DFT results

We ran GGA-PBEsol on MoV4 [I4/m, #87] (constrained to the MoFe4 lattice) and found that its minimum optical phonon frequency ω_min at the Γ point (imaginary modes negative) is 230.8 cm-1. When HfMo2N2 [Immm, #71] is calculated with GGA-PBEsol, the minimum optical phonon frequency ω_min at the Γ point (imaginary modes negative) is -47.61 cm-1. When Au3AsSe4 [P-43m, #215] is calculated with SevenNet-0 (machine-learned potential), the minimum optical phonon frequency ω_min at the Γ point (imaginary modes negative) is -27.55 cm-1. When ordered HfAs0.5P0.5 [R3m, #160] is calculated with GGA-PBEsol, the minimum optical phonon frequency ω_min at the Γ point (imaginary modes negative) is 125.2 cm-1. We ran PET-OMat-S (machine-learned potential) on BaAuGa2 [R-3m, #166] and found that its minimum optical phonon frequency ω_min at the Γ point (imaginary modes negative) is 48.75 cm-1. When Sn2F3Br [Cmcm, #63] (constrained to the Sn2F3I lattice) is calculated with r²SCAN, the minimum optical phonon frequency ω_min at the Γ point (imaginary modes negative) is -62.89 cm-1, the mean clamped-ion dielectric constant is 3.723 and the zero-frequency electronic refractive index (directional average) is 1.929. We ran GGA-PBEsol on zinc silicate-II (at 6 GPa) and found that its minimum optical phonon frequency ω_min at the Γ point (imaginary modes negative) is 89.57 cm-1, its mean clamped-ion dielectric constant is 3.494, its zero-frequency electronic refractive index (directional average) is 1.869 and its birefringence (n_e − n_o) is -0.025. When Zn2SiO4 (rhombohedral, R-3) at ambient pressure is measured, the size of the birefringence is 0.02. When Zn2SiO4 (willemite, R-3) at ambient pressure is measured, the refractive index is 1.691 (at 589 nm). When TiTa2W3 [P2/m, #10] is calculated with EAM (force field), the minimum optical phonon frequency ω_min at the Γ point (imaginary modes negative) is 76.35 cm-1. We ran GGA-PBEsol on MgPbSnS3 [P3m1, #156] and found that its minimum optical phonon frequency ω_min at the Γ point (imaginary modes negative) is 56.43 cm-1. We ran r²SCAN on NaAcSbH [P-6m2] (+1% uniaxial strain along [0001]) and found that its minimum optical phonon frequency ω_min at the Γ point (imaginary modes negative) is 64.86 cm-1. We ran r²SCAN+D3(BJ) on H3F2 [P1, #1] (at 3 GPa) and found that its minimum optical phonon frequency ω_min at the Γ point (imaginary modes negative) is 59.43 cm-1. When ordered Al0.25In0.75N [P-43m, #215] is calculated with HSE, the minimum optical phonon frequency ω_min at the Γ point (imaginary modes negative) is 127.2 cm-1. We ran r²SCAN on Cd5S2SeTe2 [I-4m2] and found that its minimum optical phonon frequency ω_min at the Γ point (imaginary modes negative) is 28.67 cm-1, its average lattice thermal conductivity at 300 K is 3.932 W/(m K), its lattice thermal conductivity perpendicular to the c axis at 300 K is 4.497 W/(m K) and its average lattice thermal conductivity of the isotopically pure crystal at 300 K is 3.996 W/(m K). We ran GGA-PBEsol on InAl2BAs4 [R3m, #160] and found that its minimum optical phonon frequency ω_min at the Γ point (imaginary modes negative) is 41.38 cm-1. When VNi2Si2 [I4/mmm] (on the lattice of TaNi2Si2) is calculated with GGA-PBEsol, the minimum optical phonon frequency ω_min at the Γ point (imaginary modes negative) is 134.1 cm-1. When ordered Mg0.2Zn0.8O [I-4m2, #119] is calculated with MACE-MPA-0 (machine-learned potential), the minimum optical phonon frequency ω_min at the Γ point (imaginary modes negative) is 88.70 cm-1. When YMoN3 [Ama2, #40] ((010) in-plane biaxial strain of -0.75%) is calculated with r²SCAN, the minimum optical phonon frequency ω_min at the Γ point (imaginary modes negative) is 84.62 cm-1, the mean clamped-ion dielectric constant is 7.598 and the zero-frequency electronic refractive index (directional average) is 2.756. When AlBr2I [P-1, #2] (at 6 GPa) is calculated with PET-OMat-S+D3(BJ) (machine-learned potential), the minimum optical phonon frequency ω_min at the Γ point (imaginary modes negative) is 61.99 cm-1. We ran r²SCAN on ordered InP0.25As0.75 [Amm2, #38] and found that its minimum optical phonon frequency ω_min at the Γ point (imaginary modes negative) is 44.91 cm-1, its average lattice thermal conductivity at 300 K is 28.45 W/(m K) and its average lattice thermal conductivity of the isotopically pure crystal at 300 K is 28.50 W/(m K). When ordered Sn0.25Ge0.75 [R-3m, #166] is calculated with r²SCAN, the minimum optical phonon frequency ω_min at the Γ point (imaginary modes negative) is 40.47 cm-1. When NbPtIn [P-62m, #189] is calculated with MACE-MPA-0 (machine-learned potential), the minimum optical phonon frequency ω_min at the Γ point (imaginary modes negative) is 45.05 cm-1. When YPdRhGe2 [I-4m2, #119] is calculated with HSE, the minimum optical phonon frequency ω_min at the Γ point (imaginary modes negative) is 113.8 cm-1. When NiAs-type IrSn (at 1.5 GPa) is calculated with GAM, the minimum optical phonon frequency ω_min at the Γ point (imaginary modes negative) is 104.2 cm-1. When SnTiSe2Te2 [P3m1, #156] is calculated with rev-vdW-DF2, the minimum optical phonon frequency ω_min at the Γ point (imaginary modes negative) is 20.32 cm-1.